Ag3AuIn2Ga2Te8 in No. 81
functional: r2SCAN+rVV10
total spin moment: 0.00 μB/formula unit

PdPt3In4 in No. 146
functional: r2SCAN+rVV10
total spin moment: 0.00 μB/formula unit

HfZrSeS5 in No. 6
functional: r2SCAN+D4
total spin moment: 0.00 μB/formula unit

CsGaSCl2 in Immm
functional: hybrid DFT (HSE06)
total spin moment: 0.00 μB/formula unit

K2GaAlSn4 in No. 9
functional: DFT (r2SCAN)
total spin moment: 0.00 μB/formula unit

FeNi6Si in Fm-3m
functional: DFT (r2SCAN)
total spin moment: 6.05 μB/formula unit

NaTi6O11 in C2/m
functional: DFT (r2SCAN)
remark: the magnetic order is undecided
total spin moment: 1.63 μB/formula unit

CrMn2PO7 in No. 8
functional: DFT (r2SCAN)
remark: another spin order may be lower
total spin moment: 11.0 μB/formula unit